DFT results

Q: What does r²SCAN give for BaSr2Ag9 (R-3m)?
A: The unit-cell volume (hexagonal axes, 36 atoms) is 839.2 Å³.